We ran GW (G0W0@r2SCAN) on Mg3(BO3)2 in Pnnm and found that its calculated band gap is 8.93 eV.